With PET-MAD-S 1.6+D3(BJ) (machine-learned potential), we obtain for ordered Mg0.5Zn0.5TiO3 [R3] a cell volume V (hexagonal axes) of 304.3 Å³, a number of atoms in the cell of 30 and a volume per atom of 10.14 Å³.
With GGA-PBE, we obtain for GeNiPtSi [Pm] a cell volume V (Z = 2) of 114.0 Å³.
With r²SCAN, we obtain for LiO6Ti2Y [R3] a cell volume V (hexagonal axes) of 327.6 Å³ and a number of atoms in the cell of 30.
With HISS, we obtain for Ga2La2O2SSe3 [Pmc21] a cell volume V of 395.3 Å³ and a number of formula units Z of 2.
Calculations on MgSiN2 (magnesium silicon nitride) [R3m] with GGA-PBE yield a cell volume V (hexagonal axes, 12 atoms) of 132.8 Å³.
Calculations on NbSi [Cmmm] with GGA-PBE yield a cell volume V (Z = 2) of 63.44 Å³ and a volume per atom of 15.86 Å³.
With r²SCAN, we obtain for AgHgAsS3 [Cc] a cell volume V of 544.6 Å³ and a number of formula units Z of 4.
Calculations on SrGeF6 (strontium hexafluorogermanate) [R-3] with r²SCAN yield a cell volume V (hexagonal axes) of 361.0 Å³ and a number of atoms in the cell of 24.
Calculations on Y7GaN8 [P-6m2] with PET-OMAD-S (machine-learned potential) yield a cell volume V (Z = 1) of 258.6 Å³.
Calculations on BiCa2 [P-62m] with r2SCAN+rVV10 yield a cell volume V (Z = 3) of 292.9 Å³.
Calculations on Fe3MgO5 [Cmcm] with r2SCAN+U yield a cell volume V (36 atoms) of 358.6 Å³.
With GGA-PBEsol, we obtain for ordered Ba0.5Sr0.5SeO4 [P-3m1] a cell volume V (12 atoms) of 220.8 Å³.